Computed values

r²SCAN run on CoFeNi2 in I-4, #82 finished: magnetic moment = 6.14 μB/formula unit